Calculated properties

When monoclinic SnNiK2O4 in C2 is calculated with r²SCAN+U, the enthalpy of formation is -1.60 eV atom⁻¹.
When tetragonal FeZr2Ge2 in P4/mbm is calculated with r²SCAN, the theoretical band gap Eg is 0.00 eV.
When monoclinic Pa2InK3Te6 in C2/m is calculated with r²SCAN+rVV10, the modulus of the Pa atomic spin moment with SO coupling is 0.95 μB.
When a (110)-oriented monoclinic Ge2STe surface in P21/m (6.6 Å thin film) is calculated with r²SCAN, the surface energy is 0.15 J m⁻².
We ran r²SCAN+U on rhombohedral Ni3PoO6 in R3 and found that its volume per atom is 10.9 A^3/atom.
We ran HSE06+D3(BJ) on Sn3S2Te4 in P3m1 and found that its theoretical band gap Eg is 0.00 eV.
When the (110) surface of K2MnH6 in Fm-3m (11.4 Å film) is calculated with HSE06, the highest spin moment of any atom is 2.670 μB.
When trigonal MnCuNaTeSe in P3m1 (superlattice with 1/1 periodicity) is calculated with SCAN, the total magnetic moment per atom is 1.00 Bohr magnetons per atom.
We ran r²SCAN+rVV10 on monoclinic Sn5CaSe6 in C2/m and found that its electron effective mass at 13° from the a axis is 0.14 mₑ and its effective mass of electrons in the plane perpendicular to that direction is 0.22 mₑ.
As measured, SiP (Cmc21) has a formation enthalpy of -61.9 kJ/mol (298 K). We ran rev-vdW-DF2 on orthorhombic SiP in Cmc21 and found that its enthalpy of formation is -0.15 eV atom⁻¹.
When hexagonal Ga3Zn2La in P6/mmm is calculated with MACE-MPA-0 (machine-learned potential), the enthalpy of formation is -0.35 eV atom⁻¹.
When SrPdTe in P63/mmc is calculated with r²SCAN+rVV10, the mean net atomic charge of Sr from Bader analysis is 1.45 e, the mean net atomic charge of Pd from Bader analysis is -0.64 e and the mean net atomic charge of Te from Bader analysis is -0.81 e.
We ran r²SCAN with HSE06 band edges on TiPdGe/aluminum nitride (000-1) (remark: this method failed its lab check) and found that its n-SBH is 1.41 eV and its p-SBH is 4.20 eV.
We ran HSE06 on monoclinic Sc5PTe5 in C2/m and found that its theoretical band gap Eg is 0.00 eV.
We ran r²SCAN on delafossite RhAgO2 in R-3m and found that its Vzz(Ag) is -16.4 ×10²¹ V/m², its silver electric field gradient (EFG) asymmetry parameter is 0.00, its Vzz(Rh) is 1.06 ×10²¹ V/m², its rhodium electric field gradient (EFG) asymmetry parameter is 0.00, its Vzz(O) is 1.25 ×10²¹ V/m² and its oxygen electric field gradient (EFG) asymmetry parameter is 0.00.
We ran r²SCAN on a (101)-oriented tetragonal InPd6V surface in P4/mmm (outermost layer a half-occupied layer of PdIn, subsurface Pd) and found that its m_loc of the uppermost V sites is 1.50 μB.
We ran r²SCAN+rVV10 on rhombohedral Zr3CrS8 in R-3m and found that its bulk modulus K is 38 GPa.
We ran r²SCAN on monoclinic Al2GaTe3 in C2/m and found that its density ρ is 4.28 g/cm3, its E_hull (compound itself excluded from the hull) is -2 meV per atom and its cohesive energy per atom is 3.28 eV atom⁻¹.
We ran r²SCAN on substitutional iron on the vanadium site (Fe_V) in alpha-V2Cu3O8 in P-1 (1 of 4 replaced) and found that its total spin moment ms of the cell is 7 μB and its highest spin moment of any atom is 0.987 μB.
We ran r²SCAN on cubic Bi12YO20 in I23 (remark: has imaginary modes; without LO-TO splitting) and found that its highest-frequency Γ mode without LO–TO splitting is 585 cm-1.
When CaZn2Al2 in I4/mmm is calculated with r²SCAN, the elastic constant C11 is 127 GPa, the elastic constant C12 is 23.7 GPa, the elastic constant C13 is 52.4 GPa, the elastic constant C33 is 110 GPa, the elastic constant C44 is 46.7 GPa and the elastic constant C66 is 45.6 GPa.
We ran r²SCAN on rhombohedral AlGa2Pt4La in R-3m and found that its interband ε2 at 0.5 eV is 36, its interband ε2 at 0.75 eV is 74, its interband ε2 at 1 eV is 56, its interband ε2 at 1.25 eV is 32, its interband ε2 at 1.5 eV is 27 and its interband ε2 at 2 eV is 17.
We ran r²SCAN on ScSbO4 in P21/c and found that its effective mass of electrons is 0.50 mₑ.
As measured, unstrained PdTe (NiAs type, P63/mmc) has a band gap of 0 eV (a metal, no gap). When kotulskite (PdTe) (+2.25% [0001]/[1-100] shear strain) is calculated with mBEEF, the theoretical band gap Eg is 0.00 eV.
When trigonal Cs2SF6 in P-3m1 is calculated with r²SCAN, the effective mass of electrons is 1.60 mₑ.
We ran HSE06 on orthorhombic Ti3CaO7 in Pnma and found that its theoretical lowest direct bandgap is 4.64 eV and its theoretical band gap including spin-orbit coupling is 4.64 eV.
When cubic Cr3Si in Fm-3m is calculated with LDA (remark: doubtful), the lowest optical-branch frequency at the BZ center (negative for an imaginary mode) is 171.6 cm-1.
We ran r²SCAN+rVV10 on tetragonal AgBaS2 in P4/mmm and found that its plasma frequency ωp is 3.98 eV, its root-mean-square Fermi velocity is 7.83 ×10⁵ m/s, its bulk resistivity × electron mean free path is 27.2 ×10⁻¹⁶ Ω m², its minimum plasma energy ħω_p is 0.38 eV, its highest plasma frequency ωp in any direction is 4.87 eV and its resistivity scaling figure of merit ρλ for the best axis is 18.3 ×10⁻¹⁶ Ω m².
We ran r²SCAN on tetragonal Cu2Pd5Mg in I4/mmm and found that its Vzz(Mg) is -0.23 ×10²¹ V/m², its magnesium electric field gradient (EFG) asymmetry parameter is 0.00, its magnitude of CQ(Mg) is 1.12 MHz, its frequency of the uppermost Mg NQR line is 0.335 MHz, its Vzz(Cu) is 2.17 ×10²¹ V/m² and its copper electric field gradient (EFG) asymmetry parameter is 0.71.
When orthorhombic Zn3PtMg in Cmcm is calculated with r²SCAN, the bare intraband plasma frequency ħω_p is 6.09 eV, the lowest principal unscreened plasma frequency is 5.72 eV, the lowest plasmon frequency is 11.96 eV, the localized surface plasmon resonance quality factor −ε1/ε2 at 633 nm is 0.87, the solar absorptance αs (opaque) is 27 % and the light transmittance τv of a 10 nm layer is 25 %.
We ran PBEsol+DMFT on In substituting for Zn in AgZn2MnS4 in I-42m (1 in 8) and found that its maximum dynamically screened moment of a d shell in the paramagnetic state is 4.291 μB and its maximum instantaneous local moment of a d shell is 4.370 μB.
We ran r²SCAN on trivanadium silicide/silicon(110), with interfacial N and found that its interface energy per unit area is 0.56 J m⁻².